[DFT (r2SCAN)] orthorhombic NdPdSn (space group #62): density of states at the Fermi energy including spin-orbit interaction = 0.62 per eV per atom